Calculated properties

At the DFT-r2SCAN level, Sc3Au2Zn2 (space group No. 65) shows an energy above hull of 98 meV/atom, a cohesive energy of 3.69 eV/atom, a states at Fermi level of 0.80 per eV per atom, an unenhanced Sommerfeld coefficient of 13.23 mJ/(mol K²), a density of 8.56 g/cm³ and a formation energy with spin-orbit coupling of -0.588 eV/atom. According to r²SCAN+rVV10, quasi-harmonic to first order, at constant pressure, with the electrons' part, if any, Tm13In2 (space group No. 12) has a heat capacity at constant pressure at 300 K by r2SCAN of 384 J/(mol K). According to PET-MAD, harmonic, at constant volume, on a structure that the potential relaxed and DFT didn't, Cu3AlP2 (space group No. 25) has a harmonic heat capacity at 298 K by a learned potential of 133.8 J/(mol K). At the DFT-r2SCAN level, La4RuRh (space group No. 14) shows an energy above hull of 19 meV/atom, a cohesive energy of 5.03 eV/atom, a states at Fermi level of 0.69 per eV per atom, an unenhanced Sommerfeld coefficient of 9.78 mJ/(mol K²) and a density of 6.46 g/cm³. At the DFT-r2SCAN level, Sr2CoN2 (space group No. 139) shows an isochoric heat capacity (50 K) of 27.0 J/(mol K), an isochoric heat capacity (100 K) of 64.5 J/(mol K), an isochoric heat capacity (200 K) of 95.0 J/(mol K), an isochoric heat capacity (298 K) of 107.0 J/(mol K), an isochoric heat capacity (600 K) of 119.0 J/(mol K) and an isochoric heat capacity (1000 K) of 122.5 J/(mol K). According to DFT-r2SCAN, VWPt6 (space group No. 187) has an energy above hull of 35 meV/atom, a cohesive energy of 6.22 eV/atom, a states at Fermi level of 0.54 per eV per atom, an unenhanced Sommerfeld coefficient of 10.16 mJ/(mol K²), a density of 19.38 g/cm³ and a formation energy with spin-orbit coupling of -0.360 eV/atom. According to r²SCAN+rVV10, Sc4CBr5 (space group No. 12) has an energy above hull of 0.0 meV/atom, a cohesive energy of 4.82 eV/atom, a states at Fermi level of 0.44 per eV per atom, an unenhanced Sommerfeld coefficient of 10.4 mJ/(mol K²) and a density of 4.43 g/cm³. According to PBEsol+DMFT, the IrRh3(111) surface (space group No. 221) (6.6 Å film) has an electronic heat capacity coefficient γ of 21.048 mJ/(mol K²). According to PBEsol+DMFT, the Ba2Cu3O5(010) surface (space group No. 71) (3.9 Å film) has an electronic heat capacity coefficient γ of 18.69 mJ/(mol K²). According to DFT-r2SCAN, LaZn6 (space group Pnma) has an energy above hull of 63 meV/atom, a cohesive energy of 2.09 eV/atom, a states at Fermi level of 0.38 per eV per atom, an unenhanced Sommerfeld coefficient of 6.16 mJ/(mol K²) and a density of 7.29 g/cm³. At the DFT-r2SCAN level, CrP2O8 (space group No. 15) shows an isochoric heat capacity (50 K) of 19 J/(mol K), an isochoric heat capacity (100 K) of 60 J/(mol K), an isochoric heat capacity (200 K) of 129 J/(mol K), an isochoric heat capacity (298 K) of 173 J/(mol K), an isochoric heat capacity (600 K) of 234 J/(mol K) and an isochoric heat capacity (1000 K) of 258 J/(mol K). At the PBEsol+DMFT level, HfV2SSe5 (space group P3m1) shows an electronic heat capacity coefficient γ of 40.131 mJ/(mol K²). According to DFT-r2SCAN, LaY3 (space group No. 63) has an energy above hull of 26 meV/atom, a cohesive energy of 4.05 eV/atom, a states at Fermi level of 1.05 per eV per atom, an unenhanced Sommerfeld coefficient of 9.88 mJ/(mol K²) and a density of 4.82 g/cm³. At the a learned potential, harmonic, on a structure that the potential relaxed and DFT didn't level, BaIr2B2 (space group No. 139) shows a ratio of the lowest phonon gap's upper edge to its lower (1 if there is no gap) by a learned potential of 1.77, a zero-point energy by a learned potential of 53.2 meV per atom and a vibrational entropy at 298 K by a learned potential of 136.5 J/(mol K). At the DFT-r2SCAN level, Ni-doped AuAl2 (Ni on 1/7 Au sites) shows a volume change on forming from the elements of 9.51 %, a heat of formation of -0.483 eV/atom and an energy above competing phases of 0.0088 eV/atom. According to PBEsol+DMFT, Mo2O3 (space group R-3c) (-2% uniaxial strain along [11-20]) has an electronic heat capacity coefficient γ of 0.920 mJ/(mol K²). At the r²SCAN+U+rVV10 level, AgCoF6 (space group No. 2) shows an isochoric heat capacity (50 K) of 35.2 J/(mol K), an isochoric heat capacity (100 K) of 84.8 J/(mol K), an isochoric heat capacity (200 K) of 140.8 J/(mol K), an isochoric heat capacity (298 K) of 166.4 J/(mol K), an isochoric heat capacity (600 K) of 189.6 J/(mol K) and an isochoric heat capacity (1000 K) of 196.0 J/(mol K). According to PBEsol+DMFT, NiCo2Pd (space group No. 156) has an electronic heat capacity coefficient γ of 60.92 mJ/(mol K²). According to r²SCAN+U, NaFe(SO4)2 (space group No. 12) has an isochoric heat capacity (50 K) of 38 J/(mol K), an isochoric heat capacity (100 K) of 91 J/(mol K), an isochoric heat capacity (200 K) of 156 J/(mol K), an isochoric heat capacity (298 K) of 197 J/(mol K), an isochoric heat capacity (600 K) of 257 J/(mol K) and an isochoric heat capacity (1000 K) of 282 J/(mol K). At the r²SCAN+rVV10 level, amorphous Ge34Ga20Te30Se16 (remark: a learned potential made the glass) shows a vibrational entropy at 300 K of 4.94 k_B per atom and a zero-point energy of 25.0 meV/atom. At the DFT-r2SCAN level, Hg3(AsO4)Br (space group No. 198) shows a vibrational entropy (50 K) of 70.2 J/(mol K), a vibrational entropy (100 K) of 139.5 J/(mol K), a vibrational entropy (200 K) of 240.3 J/(mol K), a vibrational entropy (298 K) of 311.4 J/(mol K), a vibrational entropy (600 K) of 452.7 J/(mol K) and a vibrational entropy (1000 K) of 563.4 J/(mol K). At the DFT-r2SCAN level, RhIrO4 (space group No. 109) shows an energy above hull of 6 meV/atom, a cohesive energy of 4.96 eV/atom, a states at Fermi level of 0.54 per eV per atom, an unenhanced Sommerfeld coefficient of 7.62 mJ/(mol K²), a density of 9.47 g/cm³ and a formation energy with spin-orbit coupling of -0.995 eV/atom. At the DFT-r2SCAN level, TaMoRh6 (space group P4/mmm) shows an energy above hull of 28 meV/atom, a cohesive energy of 6.21 eV/atom, a states at Fermi level of 0.58 per eV per atom, an unenhanced Sommerfeld coefficient of 10.88 mJ/(mol K²), a density of 13.04 g/cm³ and a formation energy with spin-orbit coupling of -0.427 eV/atom. At the DFT-r2SCAN level, Ti6GeTe2 (space group No. 189) shows an energy above hull of 52 meV/atom, a cohesive energy of 4.62 eV/atom, a states at Fermi level of 0.71 per eV per atom, an unenhanced Sommerfeld coefficient of 15.03 mJ/(mol K²), a density of 6.31 g/cm³ and a formation energy with spin-orbit coupling of -0.560 eV/atom.